Computed values

According to r²SCAN+rVV10, orthorhombic CeYSe3 (Cmcm, #63) has an electron DOS effective mass of 0.41 m_0, a N_c at 300 K of 6.6e+18 cm^-3, a spacing of the two lowest conduction bands in the spin channel of the CBM of 0.46 eV, a separation between E_c↑ and E_c↓ of 0.11 eV, a hole effective mass m_h* of 9.7 m_0 and an effective hole mass for density of states calculations of 4.6 m_0.

According to optB88-vdW, monoclinic ZnInGaZrN4 (Pm, #6) has an electron band mass of 0.17 m_0.

According to r²SCAN+rVV10, orthorhombic Ba2ZnHfS5 (Cmc2_1, #36) has a convex hull distance ΔE_hull of 33 meV per atom, a cohesive energy per atom of 5.08 eV per atom, a crystal density of 5.09 g/cc and a formation energy E_f calculated with spin–orbit coupling (SOC) of -1.941 eV per atom.

According to r²SCAN+D3(BJ), tetragonal ordered SrS0.25Se0.75 (P4/mmm, #123) (remark: without LO-TO splitting) has a highest phonon wavenumber at q = 0 (without LO–TO splitting) of 229 cm^-1.

According to DFT (r2SCAN), SrNiIrAs2 (I-4m2) (remark: metallic, and in good metals electrons carry most of the heat) has a B/G of 2.70, a P-wave velocity V_P of 3.87 km/s, a shear sound velocity of 1.93 km/s, an average speed of sound of 2.16 km/s, a Debye characteristic temperature of 240 K and a glass limit of κ_lat of 0.60 W/(m K).

At the DFT (r2SCAN) level, monoclinic Sc3ZrRu (C2/m, #12) shows a σ_abs/V for a small spherical nanoparticle in water at λ = 400–700 nm of 15 μm²/μm³ and a σ_abs/V for a small spherical nanoparticle in water at λ = 700–1350 nm of 4.9 μm²/μm³.

According to hybrid DFT (HSE06), rhombohedral Ba2Cu2PtO6 (R-3m, #166) has a highest Cu on-site moment magnitude within atom-centered spheres of 0.62 μ_B and a highest O on-site moment magnitude within atom-centered spheres of 0.12 μ_B.

At the DFT (r2SCAN) level, monoclinic Sc2Ti4Ga3N3 (C2/c, #15) shows a n(Ga 4p) per atom summed over filled states of 2.4, an occupied Ga 4p band center relative to the Fermi level of -3.11 eV, a n(N 2p) per atom summed over filled states of 4.1 and an occupied N 2p band center relative to the Fermi level of -5.26 eV.

At the DFT (r2SCAN) level, tetragonal Pd2Cu3Ag (P4/mmm, #123) shows an ω_p of 5.90 eV, an rms band velocity at the Fermi level of 9.03 ×10⁵ m/s and a ρ·λ of 13.2 ×10⁻¹⁶ Ω m².

At the EAM (force field) level, tetragonal CoCu4Al2 (I4mm, #107) shows an incompressibility of 92 GPa.

At the EV93 level, monoclinic Ni2V2O7 (C2/c, #15) (remark: not the ground state) shows a highest spin magnetic moment among all atomic sites of 1.571 μ_B.

At the hybrid DFT (HSE06) level, CuAgSc2S4 (P2221) (2 + 2 superlattice) shows a calculated band-gap energy of 2.45 eV.